First-principles data

Hf2Au on c-BN(110) | r²SCAN | interface energy 2.49 J/m²
GdSi on InAlP2 (001) | r²SCAN | interface energy -0.43 J/m²
GdB6 on O-terminated diamond (111) | r²SCAN | interface energy -7.40 J/m²
Dy on 6H-SiC (0001) | r²SCAN | interface energy 0.59 J/m²
VPt2 on ZnO(000-1) | r²SCAN | interface energy 0.65 J/m²
V2C on Ga2AsP (001) | r²SCAN | interface energy 1.30 J/m²
Ti2AlC on ZnTe(001) | r²SCAN | interface energy -0.02 J/m²
TiPdGe on 4H-SiC(0001) | r²SCAN | interface energy 0.98 J/m²
Li on ZnS (110) | r²SCAN | interface energy -3.45 J/m²
PdBi2 on AlSb (001) | r²SCAN | interface energy 0.52 J/m²
Zr2Rh on ZnSe (001) | r²SCAN | interface energy -0.25 J/m²
Zr2Ni on diamond(001) | r²SCAN | interface energy 2.91 J/m²